Computed values

| formula | system | theory | remark | result |
|---|---|---|---|---|
| non-crystalline O-Hf-Si-N (18.2 at.% Hf, 18.2 at.% Si and 18.2 at.% N, balance O) | point defect V(O) | HSE06 hybrid DFT | this method missed its lab check in oxides; a learned potential made the glass; only 2 of 6 sites gave a value | σ of the vertical level E − EV over sites, q = -1 → -2 0.28 eV |
| non-crystalline O-Sc (40 at.% Sc, balance O) | point defect Cl(i) | HSE06 hybrid DFT | this method missed its lab check; a learned potential made the glass; only 2 of 6 sites gave a value | σ of the vertical level E − EV over sites, q = -1 → 0 0.16 eV |